When tungsten at the tantalum position in Ta₂Pd₃Se₈ in Pbam, No. 55 (defect formation energy minimized over growth conditions) is calculated with r2SCAN with HSE06 band edges, the formation energy (EF = Eg/2) is 0.39 eV.